DFT results

Task: estimate the HSE result for BiNb2O6 (C2/m).
Answer: largest magnitude of the magnetisation integrated over one Nb-centred atomic sphere 0.20 μB